Q: What does PET-OMat-S (machine-learned potential) give for CoAlB (space group P4/nmm)?
A: The ΔHf is -0.28 eV/atom.

Q: What does r²SCAN+D3 give for glassy Ge35As25S40 (remark: a learned potential made the glass)?
A: The E_form is -0.0994 eV/atom.

Task: estimate the r2SCAN result for RhBi (space group Pnma).
Answer: unscreened intraband plasma energy 3.39 eV, smallest principal Drude plasma energy ħω_p 3.02 eV, energy of the lowest-lying plasmon 17.72 eV, solar-weighted absorptance of an optically thick sample 45 %, fraction of daylight transmitted by a 10-nm-thick film 24 % and width of the photon-energy range with hyperbolic dispersion 0.00 eV

Task: estimate the r²SCAN+rVV10 result for Tl3PrY2Se6 (space group C2/m).
Answer: out-of-plane hole effective mass (⊥ ab) 0.18 m₀, hole mass along the a-axis 0.42 m₀ and effective hole mass parallel to b 0.42 m₀

Q: What does r2SCAN give for NiW3B3 (space group Cmcm)?
A: The average atomic basin volume of tungsten from Bader analysis is 12.7 Å^3, the average atomic basin volume of nickel from Bader analysis is 9.8 Å^3 and the average atomic basin volume of boron from Bader analysis is 8.0 Å^3.

Task: estimate the r2SCAN result for FeWP (space group Pnma).
Answer: V/N 11.9 Å3/atom

Task: estimate the r2SCAN result for W2V5Ti (space group I4/mmm).
Answer: calculated electronic band gap Eg with SOC included 0.00 eV

Task: estimate the r2SCAN result for Ag2SrO2 (space group I41/amd).
Answer: average Bader charge of Ag 0.42 e, average Bader charge of Sr 1.59 e and average Bader charge of O -1.22 e